DFT results

formula; space group; theory; result
AgGe₂SbTe₄; R3m, #160; HSE06 hybrid DFT; calculated least direct gap 0.90 eV
Nb₁₂AlSiSb₂; Fm-3, #202; GGA-PBEsol; formation energy -0.3 eV/atom